| Compound | Space group | Case | Theory | Volume [Å³ per atom] |
|---|---|---|---|---|
| Cu3ZnO4 | P-43m | - | MS-B86bl | 12 |
| C2BiO3 | C2/m | under biaxial strain of -2.4% in the (100) plane | HSE06+D3 | 14 |